DFT results

MACE-MPA-0 (machine-learned potential) predicts that In₂AlGaSe₆ in P1 has a conventional cell volume (10 atoms) of 285.9 Å³.

r2SCAN gives Ca2Pd2Bi in Fdd2 a conventional cell volume (Z = 8) of 955.2 Å³.

HSE06 gives Sr₂ZnH₆ in I4/mmm a conventional cell volume (18 atoms) of 213.0 Å³.

PBEsol gives Hf₂SiC₃ in Cm a conventional cell volume (12 atoms) of 142.5 Å³.

MS2 gives BaMgF₄ in Cmc2₁ a conventional cell volume (24 atoms) of 348.0 Å³.

r²SCAN+rVV10 gives Ga2OF4 in P-1 a conventional cell volume of 147.7 Å³, a number of atoms in the cell of 14 and a volume per atom of 10.55 Å³.

optB88-vdW gives Te in C2/m a conventional cell volume of 204.5 Å³ and a number of atoms in the cell of 6.

r²SCAN+rVV10 gives MgHg₂Se₃ in Imm2 a conventional cell volume (Z = 2) of 335.3 Å³.

GAM predicts that GaFe in Pm3̄m (remark: doubtful: it relaxed to a cell whose proportions differ from the given one's by over 8%) has a conventional cell volume (Z = 1) of 26.20 Å³.

PET-OMAD-S (machine-learned potential) predicts that HfV₂Si₆ in C222 has a conventional cell volume of 245.1 Å³, a number of formula units Z of 2 and a volume per atom of 13.62 Å³.

LDA predicts that rock-salt BN has a conventional cell volume (8 atoms) of 41.38 Å³ and a volume per atom of 5.173 Å³.

r²SCAN+rVV10 predicts that La3AsN in C2/m has a conventional cell volume of 556.0 Å³ and a number of atoms in the cell of 20.

r2SCAN gives NaFe2O5 in Cmcm a conventional cell volume (Z = 4) of 332.2 Å³ and a volume per atom of 10.38 Å³.

r2SCAN predicts that Y₄Co₄InGa in C2 has a conventional cell volume of 384.4 Å³, a number of atoms in the cell of 20 and a volume per atom of 19.22 Å³.

MACE-MPA-0 (machine-learned potential) predicts that Ca₅CrSe₆ in C2/m has a conventional cell volume of 611.3 Å³, a number of atoms in the cell of 24 and a volume per atom of 25.47 Å³.

PET-OMAD-S (machine-learned potential) predicts that Hf₂Zr₃O₁₀ in I4/mmm has a conventional cell volume of 321.4 Å³ and a number of formula units Z of 2.

PBEsol predicts that beta-pyrochlore CsOs₂O₆ has a conventional cell volume of 1053 Å³ and a number of formula units Z of 8.

r²SCAN+rVV10 gives NaTlO₂ in I4̄2d a conventional cell volume (16 atoms) of 246.4 Å³ and a volume per atom of 15.40 Å³.

PBEsol gives NiO₂F in C222₁ a conventional cell volume (16 atoms) of 149.7 Å³.

PBE predicts that SrCaH₄ in Pmn2₁ has a conventional cell volume of 160.8 Å³ and a number of formula units Z of 2.

PBEsol predicts that CsK₃Ag₂As₂ in Pm has a conventional cell volume of 245.6 Å³, a number of formula units Z of 1 and a volume per atom of 30.70 Å³.

r2SCAN predicts that CuGa₂ in I4/mcm has a conventional cell volume (Z = 4) of 179.0 Å³.

PET-OMAD-S (machine-learned potential) gives In2AlAs3 in P3m1 a conventional cell volume (6 atoms) of 158.3 Å³.

r²SCAN+U predicts that SrCrO₂ in Amm2 has a conventional cell volume (Z = 10) of 561.2 Å³.

PBEsol predicts that HfNb2TiO8 in Pmmm has a conventional cell volume of 138.7 Å³, a number of atoms in the cell of 12 and a volume per atom of 11.56 Å³.

HSE06 predicts that Cs2GeTe3 in P-1 has a conventional cell volume (Z = 2) of 579.6 Å³.

CHGNet 0.3.0 (machine-learned potential) gives MgAl₂SnO₆ in R32 a conventional cell volume (hexagonal axes) of 296.4 Å³ and a number of formula units Z of 3.

PBEsol gives α-NaMnO2 in C2/m a conventional cell volume of 85.36 Å³ and a number of atoms in the cell of 8.

r2SCAN predicts that α-UO3 in P-3m1 has a conventional cell volume of 51.16 Å³ and a number of atoms in the cell of 4.

BEEF-vdW gives BaAu2P4 in I4/mmm a conventional cell volume (14 atoms) of 316.2 Å³ and a volume per atom of 22.58 Å³.

rev-vdW-DF2 gives WRuP2I2 in P-6m2 a conventional cell volume of 122.7 Å³ and a number of formula units Z of 1.

HSE06+D3 predicts that SiS₂ in Fdd2 has a conventional cell volume of 1629 Å³ and a number of formula units Z of 24.